Simulation summary

| Compound | Space group | Method | Magnetic moment [μB/atom] |
|---|---|---|---|
| Rb2LiPS4 | C2/c | r2SCAN | 0.00 |